vdW-DF-cx predicts that cubic scandium nitride has a conventional cell volume (8 atoms) of 89.60 Å³.